Hf [P63/mmc] by r2SCAN => ε′(633 nm) -0.93, imaginary part of the relative permittivity at 633 nm 14
tetragonal Li$_2$AuCu$_3$ [P4/mmm, No. 123] by MACE-MPA-0 (machine-learned potential) (remark: doubtful: the cell is unstable against strain in DFT) => elastic modulus C$_{11}$ 42.44 GPa, elastic modulus C$_{12}$ 74.29 GPa, elastic modulus C$_{13}$ 60.50 GPa, elastic modulus C$_{33}$ 120.3 GPa, elastic modulus C$_{44}$ 36.19 GPa
triclinic KMn$_5$S$_8$ [P$\bar{1}$, No. 2] by r2SCAN shifted to the HSE06 gap => computed onset energy in excess of the band gap E$_g$ 0.19 eV, threshold energy for direct absorption of 10 per micrometer 1.37 eV, direct absorption coefficient at 589 nm 33 per μm, ideal solar cell efficiency for a 0.5 μm thick absorber with direct absorption only 26.2 %
Cu2BeSnS4 [I-42m], Sn on Cu's site by r2SCAN with HSE06 band edges (remark: further charges may be stable) => ZPL position for electron capture by a center of charge +2 0.86 eV, Franck–Condon shift for electron capture at charge +2 0.46 eV, average phonon energy ⟨ħω⟩ for electron trapping at a defect of charge +2 32 meV, classical ΔE$_b$ for nonradiative electron capture at charge +2 0.09 eV, photoluminescence peak energy for radiative recombination of a conduction-band electron with the defect in charge state +2 0.41 eV, PL FWHM (300 K, electron capture, initial charge +2) 0.38 eV
triclinic V$_2$Se$_3$ [P1, No. 1] by r2SCAN => effective density of states at the valence band edge at 300 K 2.2e+20 cm⁻³, E(VB) − E(VB−1) in the spin channel of the valence-band maximum 0.06 eV, separation of the valence-band edges of the two spin channels 0.35 eV
monoclinic CaCrO(AsO$_4$) [C2/c, No. 15] by r2SCAN+U => band gap pressure coefficient 13.9 meV/GPa, computed V(dE_g/dV) -1.59 eV, computed dE_g^dir/d ln V -1.84 eV, volume dependence of the magnetic moment, ∂ln m/∂ln V 0.14, bulk modulus 115 GPa
C19H16FN3O [P-1] by HSE06 => computed minimum direct band gap 3.39 eV, computed electronic band gap E$_g$ with SOC included 3.39 eV
trigonal SrMn$_2$F$_6$ [P$\bar{3}$1m, No. 162] by BEEF-vdW => effective mass of electrons 0.55 m_e
tetragonal LaPaSi$_2$O$_8$ [I$\bar{4}$m2, No. 119] by r2SCAN shifted to the HSE06 gap => static refractive index n(0) 1.90, optical permittivity ε$_{opt}$ 3.61, index of refraction n for 589 nm light 1.94, birefringence Δn at long wavelengths 0.081, Δn(589 nm) 0.086, V$_d$ 30
Ba2LuO4 [I4/mmm] by r2SCAN => volume dependence of the magnetic moment, ∂ln m/∂ln V 0.21, bulk modulus 95.8 GPa
orthorhombic SrAgGa$_2$Ge [Imm2, No. 44] by r2SCAN => imaginary part of the interband dielectric function at 3 eV 15, imaginary part of the interband dielectric function at 5 eV 5.6
orthorhombic Ba$_4$NiAgO$_8$ [Cmmm, No. 65] by r2SCAN => average DOS within approximately ±0.4 eV of the Fermi level 0.614 states/eV per atom, spin polarisation of the electronic states near the Fermi level -27.46 %, largest single-site spin moment (m$_{max}$) 0.265 μ_B